## Au1 Mo1 Zr2 (Fm3̄m)
HISS results
volume of the conventional unit cell (Z = 4): 302.5 Å³

## wurtzite HgTe (P63mc)
Stillinger-Weber (force field) results
volume of the conventional unit cell: 134.8 Å³
number of formula units Z: 2
volume per atom: 33.70 Å³

## Hf1 Mo1 N2 (Pmmn)
PBEsol results
volume of the conventional unit cell: 84.90 Å³
number of atoms in the cell: 8
volume per atom: 10.61 Å³

## MgCdGa4O8 (F-43m)
PBEsol results
volume of the conventional unit cell: 616.6 Å³
number of formula units Z: 4

## La2PdGa3 (Fmmm)
r2SCAN+rVV10 results
volume of the conventional unit cell (48 atoms): 1110 Å³

## K3NaCl8F4 (I4/mmm)
HSE06 results
volume of the conventional unit cell (32 atoms): 770.7 Å³

## Bi4 Sb1 Sc5 (Immm)
r²SCAN results
volume of the conventional unit cell (20 atoms): 536.0 Å³

## Cu4CdZnO8 (P2/c)
r²SCAN results
volume of the conventional unit cell: 283.6 Å³
number of formula units Z: 2

## Al2 As1 P1 (R3m)
LDA results
volume of the conventional unit cell (hexagonal axes): 255.4 Å³
number of formula units Z: 3
volume per atom: 21.29 Å³

## ordered Ge₁.₅Sn₁.₅N₄ (Pm)
vdW-DF-C09 results
volume of the conventional unit cell: 204.1 Å³
number of atoms in the cell: 14

## Ag2 Hg1 Pb1 Te4 (I4̄2m)
SG4 results
volume of the conventional unit cell (16 atoms): 537.7 Å³

## Hf1 O9 Sn2 Sr3 (P4/mmm)
PBE results
volume of the conventional unit cell: 209.9 Å³
number of formula units Z: 1